Calculated properties

With r2SCAN+rVV10, we obtain for C10H8I2N2Pd (C2/c, #15) an average Bader volume of N of 11.8 Å3, an average Bader volume of H of 6.3 Å3, an average Bader volume of Pd of 19.2 Å3, an average Bader volume of C of 10.2 Å3 and an average Bader volume of I of 46.7 Å3.

With r2SCAN+U, we obtain for MnSO4·H2O (C2/c) an average Bader volume of Mn of 10.1 Å3, an average Bader volume of H of 1.7 Å3, an average Bader volume of S of 3.5 Å3 and an average Bader volume of O of 15.9 Å3.

Calculations on intermetallic Cr2CoIr5 (Amm2, #38) with r2SCAN meta-GGA yield an average Bader volume of Cr of 8.9 Å3, an average Bader volume of Co of 10.3 Å3 and an average Bader volume of Ir of 15.8 Å3.

Calculations on yttrium gold sulfide (Y3AuS6) (P-1, #2) with r2SCAN meta-GGA yield an average Bader volume of Y of 14.6 Å3, an average Bader volume of Au of 21.4 Å3 and an average Bader volume of S of 27.6 Å3.